Formula  Space group  Method  Result
Ba2InBSe5  Pmc21  r²SCAN  volume of the conventional unit cell 539.6 Å³; number of atoms in the cell 18
Lu2Co17  R-3m  r²SCAN  unit cell volume (hexagonal axes, 57 atoms) 701.7 Å³
Y8SiTe7Br2  P-1  r2SCAN+rVV10  unit cell volume 545.6 Å³; number of atoms in the cell 18
CsRbSCl6  P42/mmc  PBEsol  conventional cell volume 500.4 Å³; number of atoms in the cell 18